Simulation summary

CHGNet 0.3.0+D3(BJ) (machine-learned potential) predicts that tetragonal BaTiO<sub>3</sub> (P4mm, #99) has a volume of the unit cell of 65.55 Å³, a number of atoms in the cell of 5 and a volume per atom of 13.11 Å³.

PBE gives cadmium zinc telluride (Cd<sub>2</sub>ZnTe<sub>3</sub>) (I-4m2, #119) a volume of the unit cell of 403.0 Å³, a number of atoms in the cell of 12 and a volume per atom of 33.59 Å³.

r2SCAN gives intermetallic Y<sub>3</sub>CuAl<sub>3</sub> (C2/m, #12) a volume of the unit cell (28 atoms) of 638.4 Å³.

MACE-MPA-0 (machine-learned potential) gives GeSn<sub>8</sub>C (Imm2, #44) a volume of the unit cell (Z = 2) of 588.6 Å³.

r²SCAN+SOC predicts that Sc<sub>2</sub>Si<sub>3</sub>Ge (R-3m, #166) has a volume of the unit cell (hexagonal axes) of 297.6 Å³ and a number of formula units Z of 3.

r2SCAN gives PrBS<sub>3</sub> (P-1, #2) a volume of the unit cell of 235.9 Å³, a number of atoms in the cell of 10 and a volume per atom of 23.59 Å³.

HSE06 gives Zn12ScZrTi4O7N11 (Pm) a volume of the unit cell (36 atoms) of 432.0 Å³ and a volume per atom of 12.00 Å³.

r2SCAN predicts that Zr2Zn3 (I4/mmm) has a volume of the unit cell of 173.9 Å³ and a number of atoms in the cell of 10.

r2SCAN predicts that LiB11C3 (Ima2) has a volume of the unit cell (Z = 4) of 418.2 Å³ and a volume per atom of 6.970 Å³.

r²SCAN+D4 gives As<sub>3</sub>SeS<sub>5</sub>I (P1, #1) a volume of the unit cell (10 atoms) of 292.5 Å³.

HSE06 predicts that K2AsOF5 (I4mm) has a volume of the unit cell of 289.6 Å³ and a number of atoms in the cell of 18.

PET-OMAD-S (machine-learned potential) gives wolframite InTaO<sub>4</sub> a volume of the unit cell of 145.0 Å³, a number of formula units Z of 2 and a volume per atom of 12.09 Å³.

r²SCAN+rVV10 predicts that Ca<sub>2</sub>GeSe<sub>3</sub> (Immm, #71) has a volume of the unit cell (Z = 2) of 296.9 Å³.

rev-vdW-DF2 predicts that Mg<sub>3</sub>GeO<sub>4</sub> (Cm, #8) has a volume of the unit cell (Z = 2) of 173.8 Å³.

r2SCAN gives potassium hydride (KH) (R3m, #160) a volume of the unit cell (hexagonal axes, 12 atoms) of 270.0 Å³.

PBEsol gives AuGaSeTe (Cc, #9) a volume of the unit cell (Z = 4) of 427.1 Å³.

PBE gives SrPd2As2 (P4/nmm) a volume of the unit cell (Z = 2) of 205.7 Å³.

PBEsol gives Ba3CoTa2O9 (P-3m1) a volume of the unit cell (15 atoms) of 200.1 Å³ and a volume per atom of 13.34 Å³.

r²SCAN+rVV10 gives ScSbSe3 (Pnma) a volume of the unit cell (20 atoms) of 524.4 Å³.

vdW-DF3-opt2 predicts that lithium zinc phosphide (LiZnP) (F-43m, #216) has a volume of the unit cell of 186.1 Å³ and a number of atoms in the cell of 12.

PET-OMat-S (machine-learned potential) gives Cs<sub>2</sub>Cu<sub>2</sub>Cl<sub>3</sub>Br<sub>3</sub> (Cm, #8) a volume of the unit cell (20 atoms) of 622.0 Å³.

r2SCAN gives HfZrO4 (Cmmm) a volume of the unit cell of 152.5 Å³, a number of atoms in the cell of 12 and a volume per atom of 12.71 Å³.

r2SCAN gives NbWGeSi<sub>3</sub> (Cm, #8) a volume of the unit cell (12 atoms) of 172.7 Å³.

MACE-MPA-0 (machine-learned potential) predicts that magnesium zinc sulfide (Mg<sub>3</sub>ZnS<sub>4</sub>) (P-6m2, #187) has a volume of the unit cell of 168.5 Å³ and a number of formula units Z of 1.